Simulation summary

monoclinic Al23Ni6Y4 [C2/m] | DFT-r2SCAN (remark: metallic, and in good metals electrons carry most of the heat) | B/G 1.52 | vl 6.96 km/s | sound velocity vT (shear mode) 4.12 km/s | average speed of sound 4.56 km/s | ΘD 536 K | minimum lattice thermal conductivity κ_min 1.3 W m-1 K-1
SrHCl [P4/nmm] | DFT-r2SCAN | B/G 1.63 | vl 4.70 km/s | sound velocity vT (shear mode) 2.73 km/s | average speed of sound 3.03 km/s | ΘD 335 K | minimum lattice thermal conductivity κ_min 0.78 W m-1 K-1
rhombohedral BaTa2O11As2 [R-3m] | DFT-r2SCAN | B/G 1.64 | vl 5.22 km/s | sound velocity vT (shear mode) 3.03 km/s | average speed of sound 3.36 km/s | ΘD 401 K | minimum lattice thermal conductivity κ_min 1.0 W m-1 K-1
ZnGaAlTe4 [I-4] | r2SCAN+rVV10 | B/G 1.63 | vl 3.59 km/s | sound velocity vT (shear mode) 2.09 km/s | average speed of sound 2.32 km/s | ΘD 221 K | minimum lattice thermal conductivity κ_min 0.45 W m-1 K-1
hexagonal Hg3Gd [P6_3/mmc] | DFT-r2SCAN (remark: metallic, and in good metals electrons carry most of the heat) | B/G 3.89 | vl 2.60 km/s | sound velocity vT (shear mode) 1.14 km/s | average speed of sound 1.29 km/s | ΘD 133 K | minimum lattice thermal conductivity κ_min 0.33 W m-1 K-1
triclinic C7H8O2S [P-1] | r2SCAN+rVV10 | B/G 1.83 | vl 3.94 km/s | sound velocity vT (shear mode) 2.21 km/s | average speed of sound 2.46 km/s | ΘD 348 K | minimum lattice thermal conductivity κ_min 1.0 W m-1 K-1
orthorhombic Ru3B [Cmcm] | DFT-r2SCAN (remark: metallic, and in good metals electrons carry most of the heat) | B/G 3.51 | vl 6.32 km/s | sound velocity vT (shear mode) 2.87 km/s | average speed of sound 3.24 km/s | ΘD 425 K | minimum lattice thermal conductivity κ_min 1.3 W m-1 K-1
double perovskite TiMgLa2O6 | DFT-r2SCAN | B/G 1.74 | vl 6.79 km/s | sound velocity vT (shear mode) 3.87 km/s | average speed of sound 4.30 km/s | ΘD 556 K | minimum lattice thermal conductivity κ_min 1.5 W m-1 K-1
monoclinic Ta4GdO12 [Pm] | DFT-r2SCAN | B/G 1.63 | vl 5.22 km/s | sound velocity vT (shear mode) 3.03 km/s | average speed of sound 3.37 km/s | ΘD 419 K | minimum lattice thermal conductivity κ_min 1.1 W m-1 K-1
LaBi [Fm-3m] | r2SCAN+rVV10 (remark: metallic, and in good metals electrons carry most of the heat) | B/G 1.72 | vl 3.45 km/s | sound velocity vT (shear mode) 1.98 km/s | average speed of sound 2.20 km/s | ΘD 197 K | minimum lattice thermal conductivity κ_min 0.38 W m-1 K-1 [experiment: Debye temperature = 179 K (NaCl type, calorimetric, extrapolated to 0 K)]
monoclinic Pd5Sr6O15 [C2] | DFT-r2SCAN | B/G 2.69 | vl 4.96 km/s | sound velocity vT (shear mode) 2.48 km/s | average speed of sound 2.78 km/s | ΘD 345 K | minimum lattice thermal conductivity κ_min 0.96 W m-1 K-1
SrBiO3 [P21/c] | DFT-r2SCAN | B/G 2.19 | vl 5.15 km/s | sound velocity vT (shear mode) 2.74 km/s | average speed of sound 3.06 km/s | ΘD 366 K | minimum lattice thermal conductivity κ_min 0.95 W m-1 K-1
hexagonal AgSmSi [P-62m] | DFT-r2SCAN (remark: metallic, and in good metals electrons carry most of the heat) | B/G 1.70 | vl 4.58 km/s | sound velocity vT (shear mode) 2.63 km/s | average speed of sound 2.92 km/s | ΘD 316 K | minimum lattice thermal conductivity κ_min 0.72 W m-1 K-1
monoclinic Zn2NiMg2 [C2/c] | DFT-r2SCAN (remark: metallic, and in good metals electrons carry most of the heat) | B/G 2.52 | vl 4.73 km/s | sound velocity vT (shear mode) 2.41 km/s | average speed of sound 2.70 km/s | ΘD 320 K | minimum lattice thermal conductivity κ_min 0.84 W m-1 K-1
cubic Al20Ti2Pr [Fd-3m] | DFT-r2SCAN (remark: metallic, and in good metals electrons carry most of the heat) | B/G 1.46 | vl 7.37 km/s | sound velocity vT (shear mode) 4.41 km/s | average speed of sound 4.88 km/s | ΘD 564 K | minimum lattice thermal conductivity κ_min 1.4 W m-1 K-1
La8Ge5As [I-4] | DFT-r2SCAN (remark: metallic, and in good metals electrons carry most of the heat) | B/G 1.90 | vl 3.83 km/s | sound velocity vT (shear mode) 2.13 km/s | average speed of sound 2.37 km/s | ΘD 229 K | minimum lattice thermal conductivity κ_min 0.47 W m-1 K-1
orthorhombic Mn4NbTi3 [Pmmm] | DFT-r2SCAN (remark: metallic, and in good metals electrons carry most of the heat) | B/G 1.91 | vl 5.55 km/s | sound velocity vT (shear mode) 3.08 km/s | average speed of sound 3.43 km/s | ΘD 427 K | minimum lattice thermal conductivity κ_min 1.1 W m-1 K-1
orthorhombic Sn5Ni6Ca3 [Immm] | DFT-r2SCAN (remark: metallic, and in good metals electrons carry most of the heat) | B/G 2.08 | vl 4.45 km/s | sound velocity vT (shear mode) 2.41 km/s | average speed of sound 2.68 km/s | ΘD 301 K | minimum lattice thermal conductivity κ_min 0.73 W m-1 K-1
monoclinic Al6La4O15 [C2/c] | DFT-r2SCAN | B/G 2.66 | vl 5.26 km/s | sound velocity vT (shear mode) 2.64 km/s | average speed of sound 2.96 km/s | ΘD 369 K | minimum lattice thermal conductivity κ_min 1.0 W m-1 K-1
AcH3F6 [R3m] | DFT-r2SCAN | B/G 5.68 | vl 4.03 km/s | sound velocity vT (shear mode) 1.52 km/s | average speed of sound 1.73 km/s | ΘD 214 K | minimum lattice thermal conductivity κ_min 0.68 W m-1 K-1
cubic SrSiF6 [Fm-3m] | DFT-r2SCAN | B/G 2.64 | vl 5.63 km/s | sound velocity vT (shear mode) 2.82 km/s | average speed of sound 3.17 km/s | ΘD 365 K | minimum lattice thermal conductivity κ_min 0.94 W m-1 K-1
orthorhombic C15H11NS [Cmc2_1] | r2SCAN+rVV10 | B/G 2.13 | vl 3.68 km/s | sound velocity vT (shear mode) 1.98 km/s | average speed of sound 2.21 km/s | ΘD 307 K | minimum lattice thermal conductivity κ_min 0.92 W m-1 K-1
Mg2Pb [Fm-3m] | DFT-r2SCAN | B/G 1.28 | vl 4.01 km/s | sound velocity vT (shear mode) 2.48 km/s | average speed of sound 2.74 km/s | ΘD 273 K | minimum lattice thermal conductivity κ_min 0.56 W m-1 K-1 [experiment: Debye temperature = 244 K (300 K)]
rhombohedral Ti3CoCu2S8 [R-3m] | DFT-r2SCAN (remark: metallic, and in good metals electrons carry most of the heat) | B/G 2.60 | vl 6.13 km/s | sound velocity vT (shear mode) 3.09 km/s | average speed of sound 3.47 km/s | ΘD 400 K | minimum lattice thermal conductivity κ_min 1.0 W m-1 K-1